Calculated properties

When PdIrRhTa (space group Pmmm) is calculated with DFT-r2SCAN, the electrons per atom (filled shells, Ta 5d) is 3.7, the band centre from the Fermi level (filled shells, Ta 5d) is -3.67 eV, the electrons per atom (filled shells, Rh 4d) is 8.3, the band centre from the Fermi level (filled shells, Rh 4d) is -3.04 eV, the electrons per atom (filled shells, Ir 5d) is 7.9 and the band centre from the Fermi level (filled shells, Ir 5d) is -3.31 eV.
We ran DFT-r2SCAN on PdCaBa₃ (space group Pm3̄m) and found that its colour CIELAB (L*) is 79, its colour CIELAB (a*) is 2, its colour CIELAB (b*) is 23 and its colour CIELAB (C*) is 24.
We ran DFT-r2SCAN on Fe3Co2 (space group R-3m) and found that its interband ε2 (0.5 eV) is 21, its interband ε2 (0.75 eV) is 19, its interband ε2 (1 eV) is 18, its interband ε2 (1.25 eV) is 17, its interband ε2 (1.5 eV) is 18 and its interband ε2 (2 eV) is 15.
We ran DFT-r2SCAN on Ca6Pd5Au (space group Immm) and found that its states at the Fermi level per eV per atom of its element (Ca 3d) is 0.20, its states at the Fermi level per eV per atom of its element (Pd 4d) is 0.084 and its states at the Fermi level per eV per atom of its element (Au 5d) is 0.035.
We ran DFT-r2SCAN on LaIrAs2 (space group Cmcm) and found that its colour CIELAB (L*) is 73, its colour CIELAB (a*) is 1, its colour CIELAB (b*) is 1 and its colour CIELAB (C*) is 2.
When TaW4Mo4 (space group I4/mmm) is calculated with DFT-r2SCAN, the elastic constant (C11) is 506 GPa, the elastic constant (C12) is 177 GPa, the elastic constant (C13) is 177 GPa, the elastic constant (C33) is 504 GPa, the elastic constant (C44) is 120 GPa and the elastic constant (C66) is 121 GPa.
We ran DFT-PBEsol on an aluminum dopant on a platinum site (site 4 of 7) in Ni₅Pt₇Co₃Mn (space group Imm2) (Al doping level: 14.3%) and found that its lattice constant a is 3.776 Å, its lattice constant b is 3.796 Å, its lattice constant c is 27.87 Å, its mean distance from the doped site to its 12 nearest neighbours is 2.534 Å and its change in volume per atom is -1.986 %.
We ran DFT-r2SCAN on the 119Sn Mössbauer spectrum of Li2CaSn (space group Fm-3m) and found that its isomer shift against CaSnO3 or SnO2 (Sn) is 1.63 mm/s and its quadrupole splitting (Sn) is 0.00 mm/s.
When monolayer InSe on IrO2(110) is calculated with r2SCAN+rVV10, the unrelaxed work of separation is 0.596 J/m², the spacing is 2.024 Å, the work function of the contact is 5.973 eV and the change of vacuum level on adding the sheet is -1.000 eV.
When tin telluride (space group Pm3̄m) (pressure: 4 GPa) is calculated with DFT-PBEsol, the calculated band gap is 0.0 eV. Experimentally, SnTe (phase not stated) at ambient pressure has a band gap of 0.3 eV (4 K, approximate).
When ZnCdGe₂As₄ (space group I4̄) (under uniaxial strain of +1.6% in the [001] direction) is calculated with DFT-PBEsol, the energy relative to the unstrained cell is 1.040 meV/atom and the uniaxial stress, positive in tension is 0.902 GPa.
When the (311) surface of Al₂₀Mo₂La (space group Fd3̄m) is calculated with DFT-r2SCAN, the surface energy is 1.1 J/m2.
When interstitial sulfur in β-silicon triboride is calculated with r2SCAN, against HSE06's band edges, the defect's donor level, below the conduction-band bottom is 1.44 eV and the defect's deepest level, from the nearer band edge is 0.74 eV.
We ran DFT-PBEsol on Nb₂CN (space group P6₃/mmc) and found that its density of states within about 0.4 eV of the Fermi level is 0.389 states/eV per atom.
We ran r2SCAN+rVV10 on silicon monoxide (space group Cmcm) and found that its shear modulus is 53 GPa and its Young's modulus is 124 GPa.
We ran r2SCAN+rVV10 on Rb₂SiS₃ (space group C2/m) (at 300 kelvin) and found that its lattice thermal conductivity is 0.80 W/(m K), its isotopically pure lattice thermal conductivity is 0.81 W/(m K), its lattice thermal conductivity in 100 nm grains is 0.71 W/(m K), its lattice thermal diffusivity is 0.63 mm²/s, its isochoric heat capacity is 1.28 MJ/(m³ K) and its heat capacity weighted anharmonic linewidth percent of frequency is 5.4.